r2SCANh run on LiTaO2 (Cm, No. 8) finished: conventional cell volume (24 atoms) = 234.5 Å³
PET-OMat-S (machine-learned potential) run on PdNiSi2 (Pmc21, No. 26) finished: conventional cell volume = 108.4 Å³, number of formula units Z = 2
r²SCAN run on La5Pt2O12 (C2/m, No. 12) finished: conventional cell volume = 587.5 Å³, number of atoms in the cell = 38, volume per atom = 15.46 Å³
HSE run on CsVN2 (I41/amd, No. 141) finished: conventional cell volume = 283.8 Å³, number of formula units Z = 4
HSE run on CuAl2AsSe2 (I-4m2, No. 119) finished: conventional cell volume = 267.1 Å³, number of atoms in the cell = 12, volume per atom = 22.26 Å³
rev-vdW-DF2 run on B2 RhGa finished: conventional cell volume (2 atoms) = 27.46 Å³
r²SCAN run on In3AlAs4 (Fmm2, No. 42) finished: conventional cell volume = 861.2 Å³, number of atoms in the cell = 32
GGA-PBEsol run on MgHgZnSSe2 (Cc, No. 9) finished: conventional cell volume (Z = 4) = 584.7 Å³
r²SCAN run on CsKPH5 (Cm, No. 8) finished: conventional cell volume = 304.6 Å³, number of formula units Z = 2, volume per atom = 19.04 Å³
PBE+D3(BJ) run on Al2SeS (P-6m2, No. 187) finished: conventional cell volume = 183.6 Å³, number of formula units Z = 2
GGA-PBEsol run on Mg2Zn3Te5 (Imm2, No. 44) finished: conventional cell volume = 598.5 Å³, number of formula units Z = 2
SevenNet-l3i5 (machine-learned potential) run on zinc-blende scandium nitride finished: conventional cell volume (8 atoms) = 117.3 Å³, volume per atom = 14.66 Å³
GGA-PBE run on PbSiCSn (P3m1, No. 156) finished: conventional cell volume = 90.84 Å³, number of atoms in the cell = 4, volume per atom = 22.71 Å³
MACE-MPA-0 (machine-learned potential) run on TaNb3O8 (Pmmm, No. 47) finished: conventional cell volume (12 atoms) = 146.3 Å³
r²SCAN run on KLi2CuF8 (P-1, No. 2) finished: conventional cell volume (Z = 1) = 146.0 Å³
r²SCAN run on Mn2PtGe (P4/mmm, No. 123) finished: conventional cell volume = 59.00 Å³, number of formula units Z = 1
GGA-PBEsol run on CuHgInS3 (P1, No. 1) finished: conventional cell volume (Z = 1) = 133.2 Å³
r²SCAN run on BaCaSr2Au8 (C2/m) finished: conventional cell volume = 610.5 Å³, number of formula units Z = 2
HSE run on Ga2Sb (P63/mmc, No. 194) finished: conventional cell volume (6 atoms) = 131.0 Å³
PET-OMAD-S (machine-learned potential) run on tin monosulfide (I4/m, No. 87) finished: conventional cell volume = 457.8 Å³, number of formula units Z = 8, volume per atom = 28.62 Å³
MS-B86bl run on ZrMoNiSi3 (Amm2, No. 38) finished: conventional cell volume = 179.2 Å³, number of atoms in the cell = 12
MACE-MPA-0 (machine-learned potential) run on Ca6ZnGa (I4/mmm, No. 139) finished: conventional cell volume = 532.4 Å³, number of formula units Z = 2, volume per atom = 33.27 Å³
r²SCAN run on holmium monoselenide (I4/mmm, No. 139) finished: conventional cell volume (4 atoms) = 96.75 Å³, volume per atom = 24.19 Å³
r²SCAN run on ScZr2In (P4/mmm, No. 123) finished: conventional cell volume (4 atoms) = 89.48 Å³, volume per atom = 22.37 Å³
r2SCAN+rVV10 run on CsSeS3 (C2) finished: conventional cell volume = 647.0 Å³, number of formula units Z = 4, volume per atom = 32.35 Å³
r2SCAN+U run on Li3CrO3F (Pm-3m) finished: conventional cell volume (Z = 1) = 60.24 Å³
r²SCAN run on SrCa2Se3 (P-3m1, No. 164) finished: conventional cell volume = 166.0 Å³, number of atoms in the cell = 6
r2SCAN+U run on LiMn3(HPO4)2(PO4) (C2/c, No. 15) finished: conventional cell volume (84 atoms) = 894.6 Å³, volume per atom = 10.65 Å³
r²SCAN run on VWMoMn (F-43m, No. 216) finished: conventional cell volume (Z = 4) = 221.6 Å³, volume per atom = 13.85 Å³
r²SCAN run on MoNiP (P-62m, No. 189) finished: conventional cell volume (9 atoms) = 109.2 Å³
r²SCAN run on Al3In5O12 (Imm2, No. 44) finished: conventional cell volume = 466.9 Å³, number of atoms in the cell = 40
r²SCAN run on Cd2In3MnS8 (R-3m) finished: conventional cell volume (hexagonal axes) = 944.8 Å³, number of atoms in the cell = 42